Computed values

1. ZrTiPt (P4/nmm): r2SCAN-L unit-cell volume 108.8 Å³, number of atoms in the cell 6, volume per atom 18.13 Å³
2. TiNi2Al (Fm-3m): MACE-MPA-0 (machine-learned potential) unit cell volume (Z = 4) 203.4 Å³, volume per atom 12.71 Å³
3. AgCuP2S2 (P2_1/m): r2SCAN unit cell volume 227.4 Å³, number of formula units Z 2
4. Ba2NiSi (P-6m2): r2SCAN unit cell volume (Z = 1) 119.2 Å³
5. SnZn4SSe4 (R3m): rev-vdW-DF2 volume of the unit cell (hexagonal axes) 599.2 Å³, number of formula units Z 3, volume per atom 19.97 Å³
6. PtSnTe4 (P2/m): r2SCAN+rVV10 volume of the unit cell 169.7 Å³, number of atoms in the cell 6
7. Nb5Mo3 (Cmmm): SevenNet-0 (machine-learned potential) unit cell volume (Z = 2) 277.9 Å³, volume per atom 17.37 Å³
8. Ca2PdZn2 (Immm): r2SCAN+SOC volume of the unit cell (Z = 2) 217.9 Å³
9. Pd3Cu3Sn2 (R3m): PBE cell volume V (hexagonal axes, Z = 3) 374.7 Å³, volume per atom 15.61 Å³
10. SnZr2CGe2 (P3m1): PBEsol unit cell volume 271.8 Å³, number of atoms in the cell 12
11. TaMo (Cmmm): PET-OMAD-S (machine-learned potential) cell volume 65.44 Å³, number of atoms in the cell 4
12. tetragonal GeO2: r2SCAN+D3(BJ)-ATM cell volume V (6 atoms) 55.56 Å³, volume per atom 9.260 Å³
13. Bi2OS2 (C2/m): HSE06+D3 volume of the unit cell (Z = 4) 468.4 Å³
14. CaPb3 (Pm-3m): r2SCAN unit cell volume 118.6 Å³, number of atoms in the cell 4
15. CsCuUSe3 (Cmcm): r2SCAN+rVV10 volume of the conventional unit cell 694.6 Å³, number of atoms in the cell 24
16. YZrAg4 (Cmmm): SCAN cell volume V (Z = 2) 236.2 Å³
17. Ti5Se4 (I4/m): PET-OMat-S (machine-learned potential) volume of the conventional unit cell (Z = 2) 330.9 Å³
18. Cd2SnGeP3As (P1): MACE-MPA-0 (machine-learned potential) unit cell volume 203.3 Å³, number of atoms in the cell 8
19. Al2BiSb (P-4m2): PBE volume of the unit cell 126.7 Å³, number of atoms in the cell 4, volume per atom 31.67 Å³
20. RbY3Te5 (C2/m): r2SCAN+rVV10 unit cell volume 1327 Å³, number of atoms in the cell 36
21. ordered InAs0.75P0.25 (P-43m): PET-OMat-S (machine-learned potential) conventional cell volume (8 atoms) 230.7 Å³, volume per atom 28.84 Å³
22. Mo2Se3Te (P-3m1): PET-OMat-S+D3(BJ) (machine-learned potential) cell volume 249.7 Å³, number of formula units Z 2, volume per atom 20.81 Å³
23. Be4Si2BPN8 (P1): r2SCAN cell volume 125.1 Å³, number of formula units Z 1
24. Y5RhAu4 (P4/mmm): r2SCAN unit-cell volume 224.3 Å³, number of formula units Z 1
25. Na3Ag3HgF8 (R-3m): r2SCAN volume of the unit cell (hexagonal axes) 659.7 Å³, number of atoms in the cell 45
26. Nb3Se5Cl7 (P2_1/m): r2SCAN conventional cell volume 810.3 Å³, number of formula units Z 2
27. MgCd2Zn3O6 (Cm): r2SCAN conventional cell volume (24 atoms) 317.8 Å³
28. GaAl2N3 (Amm2): HSE06 cell volume V 244.0 Å³, number of formula units Z 4
29. ordered Mg0.5Zn0.5Cl2 (Cmmm): RPBE unit cell volume (12 atoms) 289.1 Å³
30. SnCl2 (P21/c): r2SCAN cell volume 387.6 Å³, number of formula units Z 4
31. Pd3Sn (P63/mmc): SCAN+rVV10 volume of the conventional unit cell (8 atoms) 126.3 Å³
32. MgSnO3 (Cmcm): r2SCAN volume of the unit cell 216.3 Å³, number of formula units Z 4